Calculated properties

## orthorhombic NiBaO2 (space group Cmcm), vacant Ba site (Va_Ba), in the growth regime where the defect forms most readily
r2SCAN with HSE06 band edges results
remark: further charges may be stable
E_f(q = -2, EF = E_VBM): 3.08 eV

## orthorhombic ScCuSb2S5 (space group Cmc2_1), vacant Sc site (Va_Sc), in the growth regime where the defect forms most readily
r2SCAN+rVV10 with HSE06 band edges results
remark: further charges may be stable
E_f(q = +3, EF = E_VBM): 2.44 eV
E_f(q = +1, EF = E_VBM): 2.10 eV
E_f(q = -1, EF = E_VBM): 2.59 eV
E_f(q = -3, EF = E_VBM): 3.71 eV

## monoclinic Mg6Se5S (space group C2/m), Se self-interstitial (Se_i), in the growth regime where the defect forms most readily
r2SCAN with HSE06 band edges results
remark: further charges may be stable
E_f(q = -1, EF = E_VBM): 5.85 eV

## tetragonal InCuSiS4 (space group I-4), Cu antisite on the In site (Cu_In), in the growth regime where the defect forms most readily
r2SCAN with HSE06 band edges results
E_f(q = -2, EF = E_VBM): 3.63 eV